{"compound": "I₇OV₃", "space_group": "P3m1", "method": "r²SCAN+U+rVV10 shifted to the HSE06 gap", "refractive index at 589 nm (across c)": 2.10, "refractive index at 589 nm (along c)": 2.43}
{"compound": "AgLiS₄Y₂", "space_group": "P2/m", "method": "r²SCAN shifted to the HSE06 gap", "refractive index at 589 nm (perpendicular to the bc plane)": 2.47, "refractive index at 589 nm (along b)": 2.58, "refractive index at 589 nm (along c)": 2.58}
{"compound": "GeI₆Sr₂", "space_group": "R3̄m", "method": "r²SCAN+rVV10 shifted to the HSE06 gap", "refractive index at 589 nm (across c)": 2.35, "refractive index at 589 nm (along c)": 2.21}
{"compound": "C₅H₈O₃", "space_group": "C2/c", "method": "r²SCAN+rVV10 shifted to the HSE06 gap", "refractive index at 589 nm (at 35° from c)": 1.51, "refractive index at 589 nm (at 46° from a)": 1.57, "refractive index at 589 nm (along b)": 1.65}
{"compound": "CsMgNaTe₂", "space_group": "C2/m", "method": "r²SCAN+rVV10 shifted to the HSE06 gap", "refractive index at 589 nm (at 3° from a)": 2.23, "refractive index at 589 nm (nearly perpendicular to the ab plane)": 2.26, "refractive index at 589 nm (along b)": 2.27}
{"compound": "PbRaSe₂", "space_group": "Pmm2", "method": "r²SCAN shifted to the HSE06 gap+SOC", "refractive index at 589 nm (along a)": 3.30, "refractive index at 589 nm (along b)": 4.46, "refractive index at 589 nm (along c)": 3.00}
{"compound": "HfPN3", "space_group": "C2/c", "method": "r²SCAN shifted to the HSE06 gap", "refractive index at 589 nm (at 26° from a)": 2.42, "refractive index at 589 nm (along b)": 2.43, "refractive index at 589 nm (at 41° from c)": 2.57}
{"compound": "lithium hexafluorogermanate (Li₂GeF₆)", "space_group": "P321", "method": "r²SCAN shifted to the HSE06 gap", "refractive index at 589 nm (across c)": 1.42, "refractive index at 589 nm (along c)": 1.41}